KF·2H2O (Pmc21); r2SCAN+rVV10; total magnetic moment 0.00 μB/formula unit
CsAcTa<sub>2</sub>O<sub>7</sub> (P4/mmm); r2SCAN; magnetic moment 0.00 μB per formula unit
Ca<sub>2</sub>Al<sub>2</sub>O<sub>5</sub> (Pbam); r2SCAN; net magnetic moment 0.00 μB/formula unit
Am<sub>4</sub>Zr<sub>3</sub>TiO<sub>14</sub> (R-3m); r2SCAN; net magnetic moment 24.00 μB per formula unit
Li<sub>2</sub>IrIn (F-43m); r2SCAN; magnetic moment per formula unit 0.00 μB
Ta<sub>3</sub>AsSe<sub>3</sub> (P6<sub>3</sub>/m); PBEsol; total magnetic moment per formula unit 0.00 μB
ZrCr<sub>2</sub>N<sub>3</sub> (Immm); r2SCAN+rVV10 (remark: another spin order may be lower); net moment m per formula unit 5.38 μ_B
Ga<sub>2</sub>Al<sub>3</sub> (P-3m1); r2SCAN; magnetic moment 0.00 μB per formula unit